Simulation summary

Crystal	Symmetry	Functional	Density of states within about 0.4 eV of the Fermi energy [states/eV per atom]
Hf3AlB8	P6/mmm	optB88-vdW	0.140
cubic Laves phase YIr2	-	DFT-PBEsol	0.710